Computed values

Crystal & Space group & Method & Result \\
\hline
TaMo3Pt2Co2 & Fmm2 & GGA-PBEsol & conventional cell volume 449.2 Å³; number of formula units Z 4 \\
CdI$_4$Pb & C2/m, no. 12 & r²SCAN+rVV10 & cell volume V 472.1 Å³; number of atoms in the cell 12; volume per atom 39.34 Å³ \\
LiSrIn$_{2}$Cl$_{5}$ & No. 36 & r²SCAN+rVV10 & unit cell volume (Z = 4) 984.2 Å³ \\
Cu$_{2}$InAlSe$_{3}$S & No. 1 & r²SCAN+rVV10 & cell volume V (8 atoms) 175.0 Å³ \\
Ba2Ga2O5 & Imma & GGA-PBEsol & unit cell volume (Z = 4) 512.6 Å³; volume per atom 14.24 Å³ \\
HfPtS$_{4}$ & No. 1 & PET-MAD-S 1.6+D3(BJ) (machine-learned potential) & cell volume V 496.4 Å³; number of atoms in the cell 24 \\
Rb$_{3}$NbSe$_{2}$Te$_{2}$ & No. 42 & HSE & unit cell volume (Z = 4) 1318 Å³ \\
AgI & No. 139 & HSE06+D3 & cell volume (Z = 10) 593.0 Å³; volume per atom 29.65 Å³ \\
Ni2MnSb & P42/mmc & PET-OMat-S (machine-learned potential) & cell volume (Z = 4) 230.2 Å³ \\
CaCu3Si4O12 & Im-3 & B3LYP & unit cell volume (Z = 2) 340.7 Å³; volume per atom 8.517 Å³ \\
Pb$_{2}$ZrTiO$_{6}$ & No. 99 & r²SCAN & unit-cell volume 137.9 Å³; number of atoms in the cell 10; volume per atom 13.79 Å³ \\
ZrTaNi$_{2}$P$_{2}$ & No. 31 & r²SCAN & volume of the conventional unit cell (Z = 2) 160.4 Å³ \\
Zr$_{10}$Rh$_{9}$Bi$_{10}$ & No. 21 & r²SCAN & volume of the unit cell (Z = 2) 1298 Å³ \\
Ti$_{7}$AlN$_{2}$ & No. 225 & BEEF-vdW & cell volume (Z = 4) 572.8 Å³ \\
GaAl2Sb3 & P3m1 & r²SCAN & unit cell volume (Z = 1) 175.6 Å³ \\
LiBe(BH4)H2 & Cc & GGA-PBE & volume of the conventional unit cell (36 atoms) 338.0 Å³; volume per atom 9.390 Å³ \\